DFT results

formula	symmetry	theory	result
YAgAu	P4/nmm	DFT-r2SCAN	unit-cell volume (6 atoms) 127.0 Å³
zinc blende boron arsenide	-	DFT-r2SCAN	unit-cell volume (8 atoms) 109.6 Å³
C8H7SbTe2	P21	rVV10	unit-cell volume 509.3 Å³; number of formula units Z 2
Ca4CeNp3N8	R-3m	DFT-r2SCAN	unit-cell volume (hexagonal axes, 48 atoms) 735.4 Å³
CdBi2	C2/m	r2SCAN+rVV10	unit-cell volume 357.2 Å³; number of formula units Z 4
V2Al	I4/mmm	r2SCAN+SOC	unit-cell volume 84.10 Å³; number of formula units Z 2
Mo4O7F	P1	DFT-r2SCAN	unit-cell volume 134.8 Å³; number of formula units Z 1; volume per atom 11.23 Å³
TiV3O8	P2/m	PET-OMat-S (machine-learned potential)	unit-cell volume (Z = 1) 124.8 Å³; volume per atom 10.40 Å³